Ga2GeO5 in Pnnm was studied in r²SCAN, where its C_V,m at 50 K equals 18.4 J/(mol K), its C_V,m at 100 K equals 56.0 J/(mol K), its C_V,m at 200 K equals 111.2 J/(mol K), its C_V,m at 298 K equals 143.2 J/(mol K), its C_V,m at 600 K equals 180.8 J/(mol K) and its C_V,m at 1000 K equals 192.0 J/(mol K).
monoclinic Cd(H2PO4)2·2H2O in P21/c, monoclinic was studied in r²SCAN+rVV10, where its C_V,m at 50 K equals 55 J/(mol K), its C_V,m at 100 K equals 111 J/(mol K), its C_V,m at 200 K equals 195 J/(mol K), its C_V,m at 298 K equals 256 J/(mol K), its C_V,m at 600 K equals 370 J/(mol K) and its C_V,m at 1000 K equals 435 J/(mol K).
Within r²SCAN+U, trigonal CoGeRuO6 in P-31c, trigonal is found to have a C_V,m at 50 K of 17.1 J/(mol K), a C_V,m at 100 K of 56.7 J/(mol K), a C_V,m at 200 K of 126.0 J/(mol K), a C_V,m at 298 K of 165.6 J/(mol K), a C_V,m at 600 K of 206.1 J/(mol K) and a C_V,m at 1000 K of 217.8 J/(mol K).
BaZnOSe in Cmcm was studied in r²SCAN, where its C_V,m at 50 K equals 33.6 J/(mol K), its C_V,m at 100 K equals 64.4 J/(mol K), its C_V,m at 200 K equals 85.2 J/(mol K), its C_V,m at 298 K equals 92.0 J/(mol K), its C_V,m at 600 K equals 97.6 J/(mol K) and its C_V,m at 1000 K equals 98.8 J/(mol K).
SrMgSi2 in Pnma was studied in r²SCAN, where its C_V,m at 50 K equals 20.0 J/(mol K), its C_V,m at 100 K equals 52.4 J/(mol K), its C_V,m at 200 K equals 81.6 J/(mol K), its C_V,m at 298 K equals 90.8 J/(mol K), its C_V,m at 600 K equals 97.2 J/(mol K) and its C_V,m at 1000 K equals 98.8 J/(mol K).
monoclinic CuC10N3H9Cl2 in C2, monoclinic was studied in r²SCAN+rVV10, where its C_V,m at 50 K equals 60 J/(mol K), its C_V,m at 100 K equals 115 J/(mol K), its C_V,m at 200 K equals 188 J/(mol K), its C_V,m at 298 K equals 252 J/(mol K), its C_V,m at 600 K equals 403 J/(mol K) and its C_V,m at 1000 K equals 497 J/(mol K).
CdInBr3 in Pnma was studied in r²SCAN+rVV10, where its C_V,m at 50 K equals 78.5 J/(mol K), its C_V,m at 100 K equals 108.0 J/(mol K), its C_V,m at 200 K equals 120.0 J/(mol K), its C_V,m at 298 K equals 122.5 J/(mol K), its C_V,m at 600 K equals 124.0 J/(mol K) and its C_V,m at 1000 K equals 124.5 J/(mol K).
Within r²SCAN, rhombohedral potassium hexafluoroosmate(V) (KOsF6) in R-3, rhombohedral is found to have a C_V,m at 50 K of 53.6 J/(mol K), a C_V,m at 100 K of 97.6 J/(mol K), a C_V,m at 200 K of 142.4 J/(mol K), a C_V,m at 298 K of 164.8 J/(mol K), a C_V,m at 600 K of 188.8 J/(mol K) and a C_V,m at 1000 K of 195.2 J/(mol K).
BaCaZnP2 in Cmc21 was studied in r²SCAN+rVV10, where its C_V,m at 50 K equals 37.5 J/(mol K), its C_V,m at 100 K equals 77.5 J/(mol K), its C_V,m at 200 K equals 108.0 J/(mol K), its C_V,m at 298 K equals 116.5 J/(mol K), its C_V,m at 600 K equals 122.5 J/(mol K) and its C_V,m at 1000 K equals 124.0 J/(mol K).
tetragonal Mg2GeSe4 in I-42m, tetragonal was studied in r²SCAN+rVV10, where its C_V,m at 50 K equals 57.4 J/(mol K), its C_V,m at 100 K equals 105.0 J/(mol K), its C_V,m at 200 K equals 148.4 J/(mol K), its C_V,m at 298 K equals 161.7 J/(mol K), its C_V,m at 600 K equals 171.5 J/(mol K) and its C_V,m at 1000 K equals 173.6 J/(mol K).
monoclinic SnHgAg2TeS3 in Cm, monoclinic was studied in r²SCAN+rVV10, where its C_V,m at 50 K equals 89.6 J/(mol K), its C_V,m at 100 K equals 137.6 J/(mol K), its C_V,m at 200 K equals 176.8 J/(mol K), its C_V,m at 298 K equals 188.0 J/(mol K), its C_V,m at 600 K equals 196.8 J/(mol K) and its C_V,m at 1000 K equals 198.4 J/(mol K).
cubic silver niobium selenide Ag3NbSe4 in P-43m, cubic was studied in r²SCAN+rVV10, where its C_V,m at 50 K equals 80.8 J/(mol K), its C_V,m at 100 K equals 140.8 J/(mol K), its C_V,m at 200 K equals 180.0 J/(mol K), its C_V,m at 298 K equals 190.4 J/(mol K), its C_V,m at 600 K equals 196.8 J/(mol K) and its C_V,m at 1000 K equals 198.4 J/(mol K).
monoclinic CrPTeS3 in C2/m, monoclinic was studied in r²SCAN+rVV10, where its C_V,m at 50 K equals 34.2 J/(mol K), its C_V,m at 100 K equals 73.2 J/(mol K), its C_V,m at 200 K equals 113.4 J/(mol K), its C_V,m at 298 K equals 130.2 J/(mol K), its C_V,m at 600 K equals 144.0 J/(mol K) and its C_V,m at 1000 K equals 147.6 J/(mol K).
Within r²SCAN, cubic Ni-V-Al compound Ni2VAl in Fm-3m, cubic is found to have a C_V,m at 50 K of 26.0 J/(mol K), a C_V,m at 100 K of 56.0 J/(mol K), a C_V,m at 200 K of 82.8 J/(mol K), a C_V,m at 298 K of 91.2 J/(mol K), a C_V,m at 600 K of 97.6 J/(mol K) and a C_V,m at 1000 K of 98.8 J/(mol K).
hexagonal ErCoC6N6 in P63/mmc, hexagonal was studied in r²SCAN, where its C_V,m at 50 K equals 52 J/(mol K), its C_V,m at 100 K equals 112 J/(mol K), its C_V,m at 200 K equals 195 J/(mol K), its C_V,m at 298 K equals 238 J/(mol K), its C_V,m at 600 K equals 288 J/(mol K) and its C_V,m at 1000 K equals 315 J/(mol K).
Within r²SCAN, cubic Nd-Ag-In compound NdAg2In in Fm-3m, cubic is found to have a C_V,m at 50 K of 59.2 J/(mol K), a C_V,m at 100 K of 85.6 J/(mol K), a C_V,m at 200 K of 96.0 J/(mol K), a C_V,m at 298 K of 98.0 J/(mol K), a C_V,m at 600 K of 99.2 J/(mol K) and a C_V,m at 1000 K of 99.6 J/(mol K).